Within r²SCAN, Cl_S (next to 2 Hf and 1 Zr) in a sheet of HfZrTiS₆ (3.33% Cl doping) is found to have a distance between the outermost atomic planes of 2.958 angstrom, a mean dopant–neighbour distance over the 3 closest atoms of 2.730 angstrom and a change in the in-plane area per atom of 0.353 %.